{"compound": "Sc₅Pt₂Bi", "space_group": "I4/mcm", "method": "r2SCAN", "volumetric mass density [g/cc]": 7.90, "formation energy with respect to competing phases [meV atom⁻¹]": 36, "cohesive energy per atom [eV per atom]": 5.18, "density of states at the Fermi energy [per eV per atom]": 0.92}